Calculated properties

r²SCAN run on L-LiTa3O8, (0 0 1) surface, O-terminated, with O beneath finished: occupied surface-state energy relative to the VBM = 0.49 eV, isotropic part of the surface stress tensor (positive for tension) = 0.4 N/m
r²SCAN run on trigonal Sc8MoB12O3 (P-3m1) finished: calculated Eg = 0.0 eV
HSE06 run on tetragonal BaSe2S (P-42_1m), ε_[100] = -3%, uniaxial finished: lowest Γ-point phonon frequency excluding acoustic modes (imaginary reported as negative) = 61.30 cm^-1
r²SCAN+rVV10 run on monoclinic CdNpCl6 (C2/m) finished: electron effective mass at 5° from the c axis = 16 m₀
r²SCAN run on orthorhombic Mg2Cd3TeS4 (Cmc2_1) finished: crystal density = 4.12 g/cc, formation energy ΔEcp relative to the most competing phases = 33 meV atom⁻¹, cohesive energy (E_coh) = 3.15 eV atom⁻¹
HSE06 run on Rb2Mg2W3O12 (P213) finished: calculated Eg = 6.0 eV
r²SCAN with spin–orbit coupling run on rhombohedral AgSn2TeS3 (R-3m), hole transport (remark: The undoped crystal's own electrons and holes change the coefficient by 10 μV/K or more up to 10¹⁹ per cm³ at 300 K, up to 10²⁰ at 600 K and up to 10²¹ at 900 K, and the second set's often at heavier doping and lower temperature too. Those values, of which some even have their sign reversed, hang on the gap, and on giving electrons and holes the same relaxation time. r2SCAN usually makes a gap too narrow. HSE06 gives these bands a gap of 0.49 eV) finished: Seebeck coefficient at 300 K and a carrier concentration of 1e+18 cm⁻³ = 74 μV K⁻¹, Seebeck coefficient at 300 K and a carrier concentration of 1e+19 cm⁻³ = 322 μV K⁻¹, Seebeck coefficient at 300 K and a carrier concentration of 1e+20 cm⁻³ = 226 μV K⁻¹, Seebeck coefficient at 300 K and a carrier concentration of 1e+21 cm⁻³ = 60 μV K⁻¹
r²SCAN run on NiPdPt4 (P4/mmm) finished: shear modulus μ = 81.5 GPa, tensile modulus = 220 GPa, Poisson coefficient = 0.35, crystal density = 18 g/cc, K = 242 GPa, universal anisotropy = 0.48
r²SCAN with HSE06 band edges run on rhombohedral MgCN2 (R-3m), Mg-site Cu (Cu_{Mg}) finished: unpaired electron count at charge +1 = 2, unpaired electron count at charge 0 = 1, unpaired electron count at charge -1 = 0.00, unpaired electron count at charge -3 = 0.00
r²SCAN+rVV10 and r²SCAN run on tetragonal CuZn2GaTe4 (I-42m) finished: phonon frequency ω of the mode with the highest Raman intensity = 136 cm^-1, integrated intensity of the strongest Raman line as a percentage of the total = 61, Raman scattering efficiency of the most intense mode = 7200 ×10⁻⁹ per cm per sr, Raman efficiency summed over all modes = 12000 ×10⁻⁹ per cm per sr, average high-frequency dielectric constant ε∞ = 9.37
r²SCAN+rVV10 run on tetragonal CuAuAl2Te4 (I-4) finished: bulk elastic modulus = 59 GPa
r²SCAN run on CuFeO (P4/nmm) finished: copper electric field gradient (Vzz) = 0.80 ×10²¹ V/m², copper electric field gradient (EFG) asymmetry parameter = 0.00, absolute value of eQV_zz/h at the copper nucleus = 4.28 MHz, position of the highest-frequency peak in the copper NQR spectrum = 2.14 MHz, iron electric field gradient (Vzz) = 3.66 ×10²¹ V/m², iron electric field gradient (EFG) asymmetry parameter = 0.00
r²SCAN run on Nb3MnC (P4/nmm) finished: crystal density = 7.84 g/cc, formation energy ΔEcp relative to the most competing phases = 131 meV atom⁻¹, cohesive energy (E_coh) = 6.26 eV atom⁻¹, DOS at the Fermi level = 0.67 per eV per atom
r²SCAN shifted to the HSE06 gap run on K2Na2IO6 (C2/m) finished: direct absorption onset at α = 10 μm⁻¹ = 1.32 eV, η_max of an ideal 0.5 μm thick solar cell (direct transitions only) = 18.8 %
r²SCAN+rVV10 run on triclinic C10H13NO5Rh (P-1) finished: volume per atom = 9 Å^3/atom
r²SCAN+rVV10 run on rhombohedral CsK2LaCl6 (R3) finished: absolute value of eQV_zz/h at the lanthanum nucleus = 1.02 MHz, position of the highest-frequency peak in the lanthanum NQR spectrum = 0.219 MHz